DFT results

Calculations on In3GaAs2Sb2 (Cm) with DFT-PBEsol yield a unit cell volume of 477.0 Å³ and a number of formula units Z of 2.